Simulation summary

| Formula | Space group | Case | Method | Remark | Result |
|---|---|---|---|---|---|
| lithium tantalum niobium oxide Li8TaNb7O24 | R3, rhombohedral | conduction-band electrons | HSE06 + spin-orbit coupling | - | highest power factor over relaxation time (300 K) 25 ×10¹⁰ W/(m K² s); highest power factor over relaxation time (600 K) 44 ×10¹⁰ W/(m K² s); highest power factor over relaxation time (900 K) 47 ×10¹⁰ W/(m K² s) |
| Cd2Si2AsP3 | C2, monoclinic | p-type conduction | HSE06 + spin-orbit coupling | - | highest power factor over relaxation time (300 K) 23 ×10¹⁰ W/(m K² s); highest power factor over relaxation time (600 K) 51 ×10¹⁰ W/(m K² s); highest power factor over relaxation time (900 K) 67 ×10¹⁰ W/(m K² s) |
| GeSb4S7 | P21/m | electrons | HSE06 + spin-orbit coupling | - | highest power factor over relaxation time (300 K) 5.6 ×10¹⁰ W/(m K² s); highest power factor over relaxation time (600 K) 11 ×10¹⁰ W/(m K² s); highest power factor over relaxation time (900 K) 16 ×10¹⁰ W/(m K² s) |
| calcium zirconium titanium oxide Ca2ZrTiO6 | P21/c, monoclinic | p-type conduction | HSE06 + spin-orbit coupling | - | highest power factor over relaxation time (300 K) 16 ×10¹⁰ W/(m K² s); highest power factor over relaxation time (600 K) 29 ×10¹⁰ W/(m K² s); highest power factor over relaxation time (900 K) 35 ×10¹⁰ W/(m K² s) |
| diantimony triselenide (Sb2Se3) | C2/m, monoclinic | conduction-band electrons | r2SCAN + spin-orbit coupling | The undoped crystal's own electrons and holes change the coefficient by 10 μV/K or more up to 10¹⁸ per cm³ at 600 K and up to 10¹⁹ at 900 K, and the second set's often at heavier doping and lower temperature too. Those values hang on the gap, and on giving electrons and holes the same relaxation time. r2SCAN usually makes a gap too narrow. HSE06 gives these bands a gap of 0.75 eV | highest power factor over relaxation time (300 K) 16 ×10¹⁰ W/(m K² s); highest power factor over relaxation time (600 K) 35 ×10¹⁰ W/(m K² s); highest power factor over relaxation time (900 K) 51 ×10¹⁰ W/(m K² s) |
| LiBiF4 | I41/a | holes | HSE06 + spin-orbit coupling | - | highest power factor over relaxation time (300 K) 9.0 ×10¹⁰ W/(m K² s); highest power factor over relaxation time (600 K) 20 ×10¹⁰ W/(m K² s); highest power factor over relaxation time (900 K) 25 ×10¹⁰ W/(m K² s) |
| hafnium zirconium palladium antimonide Hf2ZrPd4Sb4 | I-42m, tetragonal | conduction-band electrons | HSE06 + spin-orbit coupling | - | highest power factor over relaxation time (300 K) 16 ×10¹⁰ W/(m K² s); highest power factor over relaxation time (600 K) 48 ×10¹⁰ W/(m K² s); highest power factor over relaxation time (900 K) 80 ×10¹⁰ W/(m K² s) |
| barium disilicate (BaSi2O5) | Pnma, orthorhombic | p-type conduction | HSE06 + spin-orbit coupling | - | highest power factor over relaxation time (300 K) 17 ×10¹⁰ W/(m K² s); highest power factor over relaxation time (600 K) 21 ×10¹⁰ W/(m K² s); highest power factor over relaxation time (900 K) 20 ×10¹⁰ W/(m K² s) |
| ReO3-type aluminium trifluoride | - | p-type conduction | r2SCAN + spin-orbit coupling | - | highest power factor over relaxation time (300 K) 40 ×10¹⁰ W/(m K² s); highest power factor over relaxation time (600 K) 64 ×10¹⁰ W/(m K² s); highest power factor over relaxation time (900 K) 78 ×10¹⁰ W/(m K² s) |
| Zn2SiO5 | Imm2, orthorhombic | conduction-band electrons | r2SCAN + spin-orbit coupling | - | highest power factor over relaxation time (300 K) 3.0 ×10¹⁰ W/(m K² s); highest power factor over relaxation time (600 K) 8.1 ×10¹⁰ W/(m K² s); highest power factor over relaxation time (900 K) 14 ×10¹⁰ W/(m K² s) |
| lanthanum scandium oxide (LaScO3) | R-3c, rhombohedral | p-type conduction | HSE06 + spin-orbit coupling | - | highest power factor over relaxation time (600 K) 37 ×10¹⁰ W/(m K² s); highest power factor over relaxation time (900 K) 53 ×10¹⁰ W/(m K² s) |
| MgZnSnF6 | P312 | holes | HSE06 + spin-orbit coupling | - | highest power factor over relaxation time (300 K) 8.6 ×10¹⁰ W/(m K² s); highest power factor over relaxation time (600 K) 24 ×10¹⁰ W/(m K² s); highest power factor over relaxation time (900 K) 38 ×10¹⁰ W/(m K² s) |
| wurtzite-derived beryllium silicon nitride | - | conduction-band electrons | HSE06 + spin-orbit coupling | - | highest power factor over relaxation time (300 K) 9.8 ×10¹⁰ W/(m K² s); highest power factor over relaxation time (600 K) 35 ×10¹⁰ W/(m K² s); highest power factor over relaxation time (900 K) 67 ×10¹⁰ W/(m K² s) |
| rubidium hexafluorotitanate(IV) (Rb2TiF6) | P63mc, hexagonal | conduction-band electrons | r2SCAN + spin-orbit coupling | The electrons are so heavy that they may hop rather than move in bands, which the calculation assumes | highest power factor over relaxation time (300 K) 2.6 ×10¹⁰ W/(m K² s); highest power factor over relaxation time (600 K) 1.6 ×10¹⁰ W/(m K² s); highest power factor over relaxation time (900 K) 1.1 ×10¹⁰ W/(m K² s) |
| In2SeS2 | P-3m1, trigonal | conduction-band electrons | HSE06 + spin-orbit coupling | - | highest power factor over relaxation time (300 K) 7.4 ×10¹⁰ W/(m K² s); highest power factor over relaxation time (600 K) 20 ×10¹⁰ W/(m K² s); highest power factor over relaxation time (900 K) 37 ×10¹⁰ W/(m K² s) |
| RbY2CuS4 | Cmcm | electrons | r2SCAN + spin-orbit coupling | - | highest power factor over relaxation time (300 K) 5.6 ×10¹⁰ W/(m K² s); highest power factor over relaxation time (600 K) 16 ×10¹⁰ W/(m K² s); highest power factor over relaxation time (900 K) 25 ×10¹⁰ W/(m K² s) |
| calcium ferrite-type CaAl2O4 | Pnma | holes | r2SCAN + spin-orbit coupling | - | highest power factor over relaxation time (300 K) 7.6 ×10¹⁰ W/(m K² s); highest power factor over relaxation time (600 K) 16 ×10¹⁰ W/(m K² s); highest power factor over relaxation time (900 K) 22 ×10¹⁰ W/(m K² s) |
| MgAl2GeN4 | I-42m | holes | r2SCAN + spin-orbit coupling | - | highest power factor over relaxation time (300 K) 45 ×10¹⁰ W/(m K² s); highest power factor over relaxation time (600 K) 72 ×10¹⁰ W/(m K² s); highest power factor over relaxation time (900 K) 78 ×10¹⁰ W/(m K² s) |
| Bi6TeO12 | R-3 | electrons | HSE06 + spin-orbit coupling | - | highest power factor over relaxation time (300 K) 16 ×10¹⁰ W/(m K² s); highest power factor over relaxation time (600 K) 26 ×10¹⁰ W/(m K² s); highest power factor over relaxation time (900 K) 31 ×10¹⁰ W/(m K² s) |
| platinum copper boride Pt9Cu3B5 | P-62m, hexagonal | conduction-band electrons | HSE06 + spin-orbit coupling | - | highest power factor over relaxation time (300 K) 3.3 ×10¹⁰ W/(m K² s); highest power factor over relaxation time (600 K) 7.9 ×10¹⁰ W/(m K² s); highest power factor over relaxation time (900 K) 11 ×10¹⁰ W/(m K² s) |
| GaCaSbO5 | C2/c, monoclinic | conduction-band electrons | HSE06 + spin-orbit coupling | - | highest power factor over relaxation time (300 K) 2.5 ×10¹⁰ W/(m K² s); highest power factor over relaxation time (600 K) 6.8 ×10¹⁰ W/(m K² s); highest power factor over relaxation time (900 K) 12 ×10¹⁰ W/(m K² s) |
| mercury zinc telluride Hg2ZnTe3 | Cc, monoclinic | p-type conduction | HSE06 + spin-orbit coupling | - | highest power factor over relaxation time (300 K) 4.7 ×10¹⁰ W/(m K² s); highest power factor over relaxation time (600 K) 14 ×10¹⁰ W/(m K² s); highest power factor over relaxation time (900 K) 26 ×10¹⁰ W/(m K² s) |
| cesium nickel selenide Cs2Ni3Se4 | Fmmm, orthorhombic | conduction-band electrons | r2SCAN + spin-orbit coupling | The undoped crystal's own electrons and holes change the coefficient by 10 μV/K or more up to 10¹⁸ per cm³ at 600 K and up to 10¹⁹ at 900 K, and the second set's often at heavier doping and lower temperature too. Those values hang on the gap, and on giving electrons and holes the same relaxation time. r2SCAN usually makes a gap too narrow. HSE06 gives these bands a gap of 1.93 eV | highest power factor over relaxation time (300 K) 26 ×10¹⁰ W/(m K² s); highest power factor over relaxation time (600 K) 40 ×10¹⁰ W/(m K² s); highest power factor over relaxation time (900 K) 43 ×10¹⁰ W/(m K² s) |
| yttrium phosphide YP7 | P21/c, monoclinic | p-type conduction | HSE06 + spin-orbit coupling | - | highest power factor over relaxation time (300 K) 13 ×10¹⁰ W/(m K² s); highest power factor over relaxation time (600 K) 23 ×10¹⁰ W/(m K² s); highest power factor over relaxation time (900 K) 28 ×10¹⁰ W/(m K² s) |